Li3NbS3Te (space group R3m) by PBEsol → lowest ω$_{opt}$(Γ) (< 0 if imaginary) 55.19 cm⁻¹, mean electronic dielectric constant ε$_∞$ 3.627, static refractive index n(0) averaged over directions 1.905, Δn (n$_e$ − n$_o$) 0.105
Cs$_4$IF$_3$ (space group Pm-3m) by PBEsol → formation energy -2.18 eV per atom